Calculated properties

| crystal | symmetry | theory | result |
|---|---|---|---|
| Ag4Br2I5Cl | Cm | r2SCAN+D3(BJ) | volume of the conventional unit cell (24 atoms) 749.7 Å³ |
| BiRuO3 | R3m | r²SCAN | volume of the conventional unit cell (hexagonal axes, 15 atoms) 197.1 Å³ |
| AlB2-type ZrB2 | - | r²SCAN | volume of the conventional unit cell (3 atoms) 30.84 Å³ |
| Sc2PtAl4Ge2 | I4/mmm | PET-OMat-S (machine-learned potential) | volume of the conventional unit cell 328.5 Å³; number of formula units Z 2 |
| Al2BAs2Sb | Imm2 | WC | volume of the conventional unit cell (Z = 2) 254.8 Å³; volume per atom 21.24 Å³ |
| TaOs | C2/c | PBEsol | volume of the conventional unit cell (Z = 4) 126.7 Å³; volume per atom 15.84 Å³ |
| Ba2IrO4 | I4/mmm | MS-B86bl | volume of the conventional unit cell 218.7 Å³; number of atoms in the cell 14 |
| Hf4Fe3Zn | P4/mmm | HSE06 | volume of the conventional unit cell (8 atoms) 128.1 Å³ |
| FrBa2F5 | I4/mmm | PET-MAD-S 1.6 (machine-learned potential) | volume of the conventional unit cell (16 atoms) 353.4 Å³ |
| NbVCSi | P4/mmm | PBE | volume of the conventional unit cell 52.04 Å³; number of atoms in the cell 4 |
| ordered Hf0.5Zr0.5O2 | P-4m2 | PBEsol | volume of the conventional unit cell (6 atoms) 65.66 Å³; volume per atom 10.94 Å³ |
| NbC | F-43m | PBE | volume of the conventional unit cell 112.6 Å³; number of formula units Z 4 |
| Mn2RuGe | F-43m | r²SCAN | volume of the conventional unit cell (16 atoms) 216.2 Å³ |
| GaAlSb2 | P3m1 | r²SCAN | volume of the conventional unit cell 467.6 Å³; number of atoms in the cell 16 |
| CsKNO8Cl | I-4m2 | SevenNet-0 (machine-learned potential) | volume of the conventional unit cell (Z = 2) 408.8 Å³ |
| Hf3SSe5 | P31m | vdW-DF2 | volume of the conventional unit cell (9 atoms) 248.1 Å³ |